Calculated properties

1. NaPdH₂ (No. 123): DFT (r2SCAN) enthalpy of formation -0.30 eV/atom